Simulation summary

CuAg3TiTe4 (I222, #23) by SCAN (remark: doubtful: it includes the strain energy of another functional's geometry) → E_mix (ref. Cu4TiTe4 and Ag4TiTe4, both I-42m) -11.78 meV atom⁻¹